SnTaSe4 (P2/m, monoclinic)
functional: optB88-vdW
mean density of states in a window of roughly ±0.4 eV centred on E_F: 0.362 states/eV per atom

Ca2LiCdGa6 (P-4m2), 1 + 1 superlattice
functional: hybrid DFT (HSE06)
mean density of states in a window of roughly ±0.4 eV centred on E_F: 0.255 states/eV per atom

Nb3AsSe3 (P63/m, hexagonal), Sb-on-As substitution (Sb_As), 1 in every 4 substituted
functional: GFN1-xTB (tight binding)
mean density of states in a window of roughly ±0.4 eV centred on E_F: 1.326 states/eV per atom

RuAu3F7 (Imm2, orthorhombic)
functional: TASK
mean density of states in a window of roughly ±0.4 eV centred on E_F: 0.363 states/eV per atom
electron spin polarization in an energy window around E_F: -34.11 %
largest local spin magnetic moment μ_spin: 1.982 μ_B

IrLa6P2Se3 (P-1, triclinic)
functional: SG4
mean density of states in a window of roughly ±0.4 eV centred on E_F: 0.498 states/eV per atom

Co2ZrSi2 (I4/mmm), Bi substituting for Zr, 1 in 5
functional: DFT (PBEsol)
mean density of states in a window of roughly ±0.4 eV centred on E_F: 0.599 states/eV per atom

PtAg3Mg4Sb4 (P-43m, cubic)
functional: LAK
mean density of states in a window of roughly ±0.4 eV centred on E_F: 0.222 states/eV per atom

filled skutterudite SnCo4Sb12, neutral Sb-on-Co antisite defect (Sb_Co), calculated in a cell of 34 atoms
functional: DFT (PBEsol)
mean density of states in a window of roughly ±0.4 eV centred on E_F: 0.445 states/eV per atom

Nb8CN4 (P4/mmm, tetragonal), P-on-N substitution (P_N), P doping level: 12.5%
functional: DFT (PBEsol)
mean density of states in a window of roughly ±0.4 eV centred on E_F: 0.563 states/eV per atom

TiZr2O4 (Fmmm, orthorhombic)
functional: DFT (r2SCAN)
mean density of states in a window of roughly ±0.4 eV centred on E_F: 0.328 states/eV per atom
alloy formation enthalpy from the I4/mmm parent compounds Ti3O4 and Zr3O4: 19.29 meV atom⁻¹

GaB3N2P2 (Cm, monoclinic), In-on-Ga substitution (In_Ga) (3-fold site), 1 in every 4 substituted
functional: r²SCAN+D3(BJ)
mean density of states in a window of roughly ±0.4 eV centred on E_F: 0.098 states/eV per atom

Mo3WNb4 (P4/mmm, tetragonal), Cr-on-Mo substitution (Cr_Mo) (site 1 of 2), 1 in every 12 substituted
functional: HISS
mean density of states in a window of roughly ±0.4 eV centred on E_F: 0.647 states/eV per atom

MgYIr4 (F-43m), Pt substituting for Ir, 25% Pt
functional: vdW-DF2
mean density of states in a window of roughly ±0.4 eV centred on E_F: 0.869 states/eV per atom

HfIrAl2 (Cmcm)
functional: DFT (PBEsol)
mean density of states in a window of roughly ±0.4 eV centred on E_F: 0.475 states/eV per atom

In3Zr (I4/mmm, tetragonal)
functional: DFT (r2SCAN)
mean density of states in a window of roughly ±0.4 eV centred on E_F: 0.284 states/eV per atom

Al4Ni (P3121, trigonal)
functional: BEEF-vdW
mean density of states in a window of roughly ±0.4 eV centred on E_F: 0.356 states/eV per atom

Al3Ni2CoPtRu (R3m, rhombohedral), superlattice, 2/2 stacking
functional: HISS
mean density of states in a window of roughly ±0.4 eV centred on E_F: 0.227 states/eV per atom
electron spin polarization in an energy window around E_F: 9.26 %
largest local spin magnetic moment μ_spin: 2.384 μ_B

Al2FeMn (I-4m2, tetragonal)
functional: TM
mean density of states in a window of roughly ±0.4 eV centred on E_F: 0.620 states/eV per atom
electron spin polarization in an energy window around E_F: -46.02 %
largest local spin magnetic moment μ_spin: 2.806 μ_B

NiW3MoSi7 (Pmm2, orthorhombic)
functional: DFT (r2SCAN)
mean density of states in a window of roughly ±0.4 eV centred on E_F: 0.503 states/eV per atom

Ti4Si2CdSb5 (Amm2, orthorhombic), intermediate defect pair
functional: hybrid DFT (HSE06)
mean density of states in a window of roughly ±0.4 eV centred on E_F: 0.421 states/eV per atom

PbTe2 (I4/mcm, tetragonal)
functional: r²SCAN+SOC
mean density of states in a window of roughly ±0.4 eV centred on E_F: 0.153 states/eV per atom

Zn3Zr2Hf (I4/mmm, tetragonal), I4/mmm ordered phase, 67% dissimilar pairs
functional: DFT (PBEsol)
mean density of states in a window of roughly ±0.4 eV centred on E_F: 0.474 states/eV per atom
energy relative to the ordered P4/mmm structure: 0.483 meV atom⁻¹

SnGaAg4 (C2/m, monoclinic), neutral native Sn interstitial (Sn_i), calculated in a cell of 24 atoms
functional: r²SCAN+SOC
mean density of states in a window of roughly ±0.4 eV centred on E_F: 0.272 states/eV per atom

Al6Ni3CoRu2 (P3m1, trigonal)
functional: DFT (PBEsol)
mean density of states in a window of roughly ±0.4 eV centred on E_F: 0.503 states/eV per atom